First-principles data

According to OFR2, hexagonal LuNiAs in #194 has a cell volume V (Z = 2) of 101.4 Å³ and a volume per atom of 16.90 Å³.
According to r2SCAN, rhombohedral Fe3GaC in #166 has a cell volume V (hexagonal axes, 15 atoms) of 169.2 Å³.
At the r²SCAN+D3(BJ) level, triclinic IrGeSe4 in #2 shows a unit cell volume (6 atoms) of 129.9 Å³.
According to vdW-DF3-opt2, rhombohedral Sn3Te4 in #166 has a conventional cell volume (hexagonal axes) of 671.2 Å³, a number of formula units Z of 3 and a volume per atom of 31.96 Å³.
According to PBEsol, orthorhombic YAl2N3 in #71 has a unit cell volume (Z = 2) of 126.4 Å³.
At the PBE level, triclinic Mg5As2O10 in #2 shows a unit cell volume (17 atoms) of 187.9 Å³.
According to PBEsol, orthorhombic Cs2InCrI3Cl3 in #42 has a unit-cell volume (40 atoms) of 1401 Å³ and a volume per atom of 35.03 Å³.
At the PBEsol level, tetragonal PdNiIn4 in #123 shows a unit cell volume of 121.8 Å³ and a number of formula units Z of 1.
At the PET-MAD-S 1.6+D3(BJ) (machine-learned potential) level, monoclinic Sb4SSe2Te3 in #8 shows a cell volume of 591.0 Å³ and a number of atoms in the cell of 20.
At the r2SCAN level, hexagonal Ti2Al in #194 shows a unit-cell volume (6 atoms) of 98.72 Å³.
According to PBEsol, rhombohedral Ta2Co3Au2 in #166 has a cell volume V (hexagonal axes) of 305.5 Å³ and a number of atoms in the cell of 21.
At the HSE06 level, rhombohedral Tl2NiMn2O6 in #148 shows a cell volume (hexagonal axes, Z = 3) of 594.7 Å³.
According to PET-MAD-S 1.6 (machine-learned potential), orthorhombic Ta5NbCd3Ag in #38 has a volume of the unit cell (20 atoms) of 371.7 Å³.
According to PBEsol, tetragonal Cs4TaV3N8 in #115 has a unit cell volume (Z = 1) of 298.7 Å³.
According to r2SCAN, SrAuSi in Pmma has a volume of the unit cell of 147.5 Å³, a number of formula units Z of 2 and a volume per atom of 24.59 Å³.
According to PBEsol, rock-salt TiN in Fm-3m has a volume of the unit cell (Z = 4) of 74.42 Å³.
According to PBEsol, Nb2SC MAX phase has a unit-cell volume (8 atoms) of 106.8 Å³.
According to r2SCAN, rhombohedral Cs2RbBiF6 in #146 has a unit cell volume (hexagonal axes) of 734.1 Å³ and a number of atoms in the cell of 30.
According to HSE06, orthorhombic ZrTi2O in #65 has a unit cell volume of 117.1 Å³ and a number of formula units Z of 2.
According to r²SCANh, tetragonal Ag2ZnGeTe4 in #82 has a unit cell volume of 487.2 Å³ and a number of atoms in the cell of 16.
According to PBE, trigonal NiAgCu2 in #164 has a volume of the conventional unit cell of 52.92 Å³ and a number of atoms in the cell of 4.
At the r2SCAN level, monoclinic Ga6P3Sb2As in #8 shows a unit cell volume (24 atoms) of 558.5 Å³.
According to r2SCAN, monoclinic ZnV2O6 in #6 has a conventional cell volume of 116.2 Å³ and a number of atoms in the cell of 9.
According to r2SCAN, KRhS2 in P-3m1 has a unit cell volume of 80.90 Å³ and a number of formula units Z of 1.
At the r2SCAN level, tetragonal BaO2 shows a unit cell volume (Z = 2) of 99.54 Å³.
According to r2SCAN, Sc3CuAl3Si2 in P-62m has a volume of the unit cell (9 atoms) of 150.5 Å³.
According to r2SCAN, fluorite-type PtGa2 in #225 has a unit cell volume of 209.2 Å³ and a number of atoms in the cell of 12.
At the r2SCAN level, WTaCSi in P3m1 shows a volume of the conventional unit cell of 52.51 Å³, a number of formula units Z of 1 and a volume per atom of 13.13 Å³.
At the r²SCAN+rVV10 level, orthorhombic RbSnBr3 in #62 shows a cell volume of 714.8 Å³ and a number of formula units Z of 4.
According to r²SCAN+rVV10, tetragonal Nb5Sb4 in #87 has a unit-cell volume of 381.2 Å³ and a number of atoms in the cell of 18.
According to r2SCAN, tetragonal Mg6ScZr5N12 in #119 has a conventional cell volume (Z = 2) of 545.8 Å³ and a volume per atom of 11.37 Å³.
At the PBE+D3(BJ) level, rhombohedral BiSbSeTe2 in #160 shows a cell volume V (hexagonal axes) of 460.3 Å³ and a number of formula units Z of 3.